First-principles data

formula & space group & method & result \\
\hline
C1 Sc2 & P-3m1 & r2SCAN meta-GGA & conventional cell volume (3 atoms) 54.37 Å³ \\
C18H20O & P-1 & r2SCAN+rVV10 & conventional cell volume 668.5 Å³; number of formula units Z 2 \\
C1 Ge3 Si2 & P3m1 & DFT (PBEsol) & conventional cell volume (6 atoms) 109.2 Å³; volume per atom 18.20 Å³ \\
C3 Hf4 Lu1 N3 Y1 & P2/m & SevenNet-l3i5 (machine-learned potential) & conventional cell volume (12 atoms) 155.6 Å³; volume per atom 12.96 Å³ \\
Mg2 Ni1 O3 & Immm & r2SCAN meta-GGA & conventional cell volume (12 atoms) 109.7 Å³ \\
In1 Lu1 Pt1 & P-62m & r2SCAN meta-GGA & conventional cell volume (9 atoms) 186.8 Å³ \\
Cr3 Ni2 Si1 & I4_1/a & r2SCAN+rVV10 & conventional cell volume 595.7 Å³; number of formula units Z 8 \\
Al1 Co1 Ga2 & Cmcm & r2SCAN meta-GGA & conventional cell volume (Z = 4) 222.1 Å³ \\
NaOs2O6 & Fd-3m & DFT (PBEsol) & conventional cell volume (Z = 8) 1014 Å³ \\
Co1 Pd1 Si2 & P2_1/m & DFT (PBE) & conventional cell volume 106.8 Å³; number of formula units Z 2 \\
Hf1 Mo2 Se6 & C2/m & rev-vdW-DF2 & conventional cell volume 398.1 Å³; number of formula units Z 2 \\
ordered Sn0.75Si0.25S2 & C2 & DFT (PBE) & conventional cell volume 672.0 Å³; number of atoms in the cell 24 \\
Ba15 O128 Sb2 Se15 V32 & Pm & r2SCAN meta-GGA & conventional cell volume 2709 Å³; number of atoms in the cell 192 \\
N3 Rb1 & P4/mmm & MS1 & conventional cell volume 81.41 Å³; number of formula units Z 1 \\
Co1 Fe2 Ni1 & Pmmm & EAM (force field) & conventional cell volume (4 atoms) 45.48 Å³ \\
Ge4 In1 La2 Pt3 & P-4m2 & r2SCAN meta-GGA & conventional cell volume (Z = 1) 202.7 Å³ \\